| crystal | space group | system | method | remark | result |
|---|---|---|---|---|---|
| ZrTe | P-6m2 | - | PET-MAD-S 1.6 (machine-learned potential) | - | lowest zone-center optical phonon frequency (negative if imaginary) 203.6 cm^-1 |
| ZnSeO4 | Pnma | - | r2SCAN meta-GGA | - | electric field gradient (EFG) Vzz at zinc nuclei 6.31 ×10²¹ V/m²; EFG asymmetry parameter η at the Zn site 0.94; absolute value of the nuclear quadrupole coupling constant of zinc 18.6 MHz; highest ν_NQR(Zn) 4.97 MHz; electric field gradient (EFG) Vzz at selenium nuclei 1.80 ×10²¹ V/m²; EFG asymmetry parameter η at the Se site 0.99 |
| Hf-Ti-Ru-Ni compound HfTiRuNi | P4mm | - | RPA@r2SCAN | - | heat of formation -0.53 eV/atom |
| MgY2GaO (magnesium yttrium gallium oxide) | P4/mmm | - | DFT (PBEsol) | without LO-TO splitting | highest optical phonon frequency at Γ 397 cm^-1 |
| NiAuSb4 (nickel gold antimonide) | P21/c | - | r2SCAN meta-GGA | - | unscreened free-electron (Drude) plasma energy 4.14 eV; lowest principal unscreened plasma frequency 4.06 eV; lowest-energy plasmon 16.10 eV; −ε′/ε″ (633 nm) 0.05; solar absorptance of an opaque sample 36 %; luminous transmittance of a 10 nm thick film 11 % |
| Mo3Re2S7Te3 | Cm | 2D sheet, 2L | r2SCAN+D3(BJ) | - | cleavage energy 0.51 J m-2 |
| β-Al0.75In0.25GaO3/β-Al0.75In0.5Ga0.75O3 on β-Ga2O3(001) | - | - | a dielectric-dependent hybrid with spin–orbit coupling | - | conduction band offset (β-Al0.75In0.5Ga0.75O3 relative to β-Al0.75In0.25GaO3) -0.353 eV; calculated bandgap of β-Al0.75In0.25GaO3 5.496 eV; calculated bandgap of β-Al0.75In0.5Ga0.75O3 4.990 eV |
| Er2Ni12P7 (erbium nickel phosphide) | P-6 | - | r2SCAN meta-GGA | - | N_5d(EF) of Er in states/(eV·Er atom) 0.39; N_3d(EF) of Ni in states/(eV·Ni atom) 0.55; N_3p(EF) of P in states/(eV·P atom) 0.28 |
| Er2ZnS4 | Pnma | - | r2SCAN meta-GGA | - | Er-projected mean phonon frequency 102 cm^-1; Zn-projected mean phonon frequency 146 cm^-1; S-projected mean phonon frequency 242 cm^-1 |
| Sc-Co-Ga compound ScCoGa5 | P4/mmm | - | r2SCAN meta-GGA | - | avg. Im ε_inter for λ from 800 to 2500 nm 27 |
| Fe2Pd6Au | C2/m | - | r2SCAN meta-GGA | - | shear elastic modulus 53.9 GPa; modulus of elasticity in tension 147 GPa; transverse contraction ratio 0.36; calculated density 11.8 g cm⁻³; bulk modulus 178 GPa; elastic anisotropy index Aᵁ 1.6 |
| BeCu2SiTeSe3 | P1 | - | HSE06 hybrid DFT | - | calculated direct gap Eg,dir 2.017 eV |
| Y2FeC2 | C2/m | - | PBEsol+DMFT | - | largest long-lived d-shell local moment in the paramagnetic state 0.731 Bohr magnetons; max. instantaneous d moment 1.879 Bohr magnetons; quasiparticle mass enhancement 1.818 |
| a-(SiO2)0.907(La2O3)0.093 | - | - | r2SCAN+rVV10 | a learned potential made the glass | average Born effective charge of La 3.79 e; average Born effective charge of O -1.75 e; average Born effective charge of Si 3.25 e |
| CoGa(BO3)2 | R-3 | temperature: 300 K | r2SCAN+U | - | frequency ω at which the normalized cumulative κL of 100 nm grains reaches 50% 151 cm^-1; frequency ω at which the normalized cumulative κL of 100 nm grains reaches 90% 344 cm^-1 |
| NiSeO4 | Cmcm | temperature: 300 K | r2SCAN+U | - | lattice thermal conductivity along the a axis within a single 100 nm grain 8.8 W/(m K); intragrain lattice thermal conductivity along b for a grain size of 100 nm 6.0 W/(m K); single-grain lattice thermal conductivity κl (c axis, 100 nm grain) 6.4 W/(m K) |
| ordered CaMg1.5Zn0.5 | R-3m | - | r2SCAN meta-GGA | - | bulk modulus K 34 GPa |
| AuInAt4 | I-4 | - | DFT (PBEsol) | - | calculated direct gap Eg,dir 0.618 eV |
| SrWO4 | P2/c | -1.5% uniaxial strain along [001] | DFT (PBEsol) | - | calculated direct gap Eg,dir 3.427 eV |
| Pt (001)/NaTaO3 (120) (orthorhombic perovskite type) | - | - | r2SCAN+rVV10 with HSE06 band edges | - | electron barrier height 1.26 eV |
| Cs2RbMnF6 (cesium rubidium manganese fluoride) | I4/m | - | r2SCAN+U | - | m(Mn) 3.30 Bohr magnetons |
| Sr6Ge2NF | Fm-3m | - | HSE06 hybrid DFT | - | calculated direct band gap 0.37 eV; calculated band gap including spin-orbit coupling 0.32 eV; calculated smallest same-k valence-to-conduction gap with SOC 0.32 eV |
| C6H9N7O3 | P-1 | - | r2SCAN+rVV10 | - | avg. Bader charge (C) 0.95 e; avg. Bader charge (H) 0.28 e; avg. Bader charge (O) -1.20 e; avg. Bader charge (N) -0.65 e |
| Dy6FeTe2 (dysprosium iron telluride) | P-62m | - | r2SCAN+rVV10 | - | calculated density 9.06 g cm⁻³; ΔE vs. competing phases 2 meV per atom; total density of states (TDOS) at EF 0.72 per eV per atom |
| K3NO4 | Pnma | negative charge carriers (e⁻) | HSE06 with spin–orbit coupling | - | highest power factor normalised by the relaxation time at 300 K 3.1 ×10¹⁰ W/(m K² s); highest power factor normalised by the relaxation time at 600 K 8.4 ×10¹⁰ W/(m K² s); highest power factor normalised by the relaxation time at 900 K 15 ×10¹⁰ W/(m K² s) |
| V-W-Al compound V3W3Al | P-1 | - | r2SCAN meta-GGA | - | magnetic moment per atom 0.00 μ_B/atom |
| Zr4AgSi4 (zirconium silver silicide) | C2/m | - | r2SCAN meta-GGA | - | calculated VBM–CBM gap 0.00 eV |
| ordered Cs0.75K0.25HS | R3m | - | DFT (PBEsol) | - | directional harmonic mean hole mass ⟨1/mh*⟩⁻¹ 0.998 m₀; Hill-averaged shear modulus GH 3.36 GPa; E_VRH 9.23 GPa; second-order elastic constant C11 23.27 GPa; second-order elastic constant C12 13.57 GPa; second-order elastic constant C13 8.69 GPa |
| YLuNb2O8 | P-1 | 2 + 2 superlattice | DFT (PBEsol) | doubtful | electron band mass 1.47 m₀ |
| Lu6Zn4CdSi (lutetium zinc cadmium silicide) | Cmmm | - | BEEF-vdW | - | calculated VBM–CBM gap 0.00 eV |
| Cr5Se6S2 | P-3m1 | - | HSE06 hybrid DFT | - | calculated VBM–CBM gap 0.00 eV |
| Cu4FeAl3O8 | R-3m | - | r2SCAN+U | - | highest magnetic moment on any atom 3.98 Bohr magnetons; magnetization 0.00 T; E(lowest non-FM order) − E(FM) -11 meV per magnetic atom |